| Crystal | Symmetry | Case | Method | Remark | Result |
|---|---|---|---|---|---|
| ordered Mg0.5Cd0.5Te | P-4m2 | at 300 K | r2SCAN+rVV10 | - | lattice thermal conductivity (kL) 5.3 W m-1 K-1; isotopically pure lattice thermal conductivity 5.4 W m-1 K-1; polycrystalline lattice thermal conductivity (100 nm grain size) 2.7 W m-1 K-1; lattice thermal diffusivity 4.5 mm²/s; volumetric heat capacity at constant volume 1.17 MJ/(m³ K); anharmonic phonon linewidth as a percentage of phonon frequency (weighted by heat capacity) 1.3 |
| CoNi2B | P1 | - | HISS | doubtful: it includes the strain energy of another functional's geometry | energy relative to the composition-weighted average of Ni3B and Co3B in their I-42m forms -103.1 meV/atom |